DFT results

Within DFT (r2SCAN), Bi2ScAlO6 in R3 (+1.5% biaxial strain in the (0001) plane) is found to have a lowest zone-center optical phonon frequency (negative if imaginary) of 69.01 cm-1, an average electronic part of the relative permittivity of 5.404, a mean long-wavelength refractive index of 2.325 and a birefringence (n_e − n_o) of -0.069.
Within DFT (r2SCAN), Y3Mg2RhIr2Sn in Amm2 is found to have a number of 4d electrons per yttrium atom in filled states of 2.1, a band center ε_4d − E_F of occupied Y states of -2.52 eV, a number of 4d electrons per rhodium atom in filled states of 8.7, a band center ε_4d − E_F of occupied Rh states of -2.40 eV, a number of 5d electrons per iridium atom in filled states of 8.3 and a band center ε_5d − E_F of occupied Ir states of -2.42 eV.
CdZn3Se4 in P-43m was studied in PET-MAD-S 1.6 (machine-learned potential), where its heat of formation equals -0.8 eV per atom.
an AgCuAl3(1 1 0) slab in I4mm (11.9 Å film) was studied in MGGAC (remark: doubtful), where its D(E) averaged from about 0.2 eV below to about 0.2 eV above E_F equals 0.420 states/eV per atom.
Pt in R-3m was studied in hybrid DFT (HSE06), where its D(E) averaged from about 0.2 eV below to about 0.2 eV above E_F equals 1.102 states/eV per atom and its mean Fermi velocity ⟨v_F⟩ equals 5.821 10⁵ m/s.
Ti10GeSb6 in P-31m was studied in DFT (r2SCAN), where its ⟨V_Bader⟩(Ti) equals 12.2 Å3, its ⟨V_Bader⟩(Ge) equals 22.7 Å3 and its ⟨V_Bader⟩(Sb) equals 27.9 Å3.
Sr3CoPtO6 in C2/c was studied in r²SCAN+U (remark: has imaginary modes), where its softest phonon mode frequency (negative if unstable) equals -94 cm-1 and its upper limit of the phonon spectrum equals 641 cm-1.
SrSnF6 in P312 was studied in DFT (r2SCAN), where its elastic stiffness constant C11 equals 28.7 GPa, its elastic stiffness constant C12 equals 17.3 GPa, its elastic stiffness constant C13 equals 27.3 GPa, its elastic stiffness constant C33 equals 64.0 GPa, its elastic stiffness constant C44 equals 33.7 GPa and its elastic stiffness constant C15 equals 10.3 GPa.
MnNiPdO6 in P312 was studied in optB86b-vdW+U, where its cell volume per atom equals 11 A^3/atom.
a CuAu-I ordered InGaAs2(0 0 1) slab in P-4m2 (terminated by a half layer of Ga over As, from the bulk band edges) was studied in r²SCAN+rVV10, where its surface ionization energy equals 4.9 eV.
Within DFT (r2SCAN), Sr2Pd4AuAs3 in P-4m2 is found to have a main component V_zz of the EFG tensor at Sr of 0.37 ×10²¹ V/m², an asymmetry parameter of the electric field gradient at Sr of 0.55, a modulus of the strontium nuclear quadrupole coupling e²Qq/h of 2.76 MHz and a highest NQR transition frequency for Sr of 0.448 MHz.
Within DFT (r2SCAN), TiTaC2 in P4/mmm is found to have a compressive thermal stress along a per unit temperature rise in a fixed cell at room temperature of 5.1 MPa/K, a b-axis thermal pressure coefficient at room temperature of 5.1 MPa/K and a compressive thermal stress along c per unit temperature rise in a fixed cell at room temperature of 5.1 MPa/K.